With r2SCAN+rVV10 with HSE06 band edges, we obtain for the vanadium(110)–aluminum fluoride (011̄2) interface an electron barrier of 3.22 eV.